DFT results

crystal & space group & theory & remark & result \\
\hline
F & R$\bar{3}$m, rhombohedral & rVV10 & doubtful: two programs disagree under rVV10 & volume of the unit cell (hexagonal axes, 6 atoms) 85.19 Å³ \\
beta-Sn & I4$_1$/amd, tetragonal & SevenNet-0 (machine-learned potential) & - & unit cell volume 115.2 Å³; number of atoms in the cell 4 \\
Rb$_2$Sn$_2$SbBi & Cm, monoclinic & PET-OMat-S+D3(BJ) (machine-learned potential) & - & volume of the unit cell (12 atoms) 469.8 Å³ \\
MgSc$_2$Ru & P4/mmm, tetragonal & vdW-DF3-opt2 & - & unit cell volume (4 atoms) 79.19 Å³ \\
WTa$_5$Al$_2$ & P$\bar{4}$m2, tetragonal & r²SCAN & - & cell volume 135.9 Å³; number of formula units Z 1 \\
Ba$_2$HgO$_2$Br$_2$ & C2/m, monoclinic & r²SCAN & - & unit cell volume (14 atoms) 372.5 Å³ \\
MgNi$_2$O$_3$(O$_2$) & Cmcm, orthorhombic & r²SCAN & - & volume of the unit cell (32 atoms) 408.0 Å³ \\
SnWS3Se & P3m1 & rev-vdW-DF2 & - & volume of the unit cell 127.1 Å³; number of formula units Z 1 \\
SiB31P32 & P-43m & r2SCAN+rVV10 & - & cell volume V (Z = 1) 755.2 Å³ \\
FePbF$_6$ & R$\bar{3}$, rhombohedral & PET-OMat-S (machine-learned potential) & - & volume of the conventional unit cell (hexagonal axes, Z = 3) 401.9 Å³ \\
VWSe$_3$Te & P3m1, trigonal & HSE06+D3(BJ) & - & conventional cell volume (Z = 1) 119.3 Å³ \\
GeSe2 & I-42d & SCAN & - & unit cell volume 335.6 Å³; number of atoms in the cell 12 \\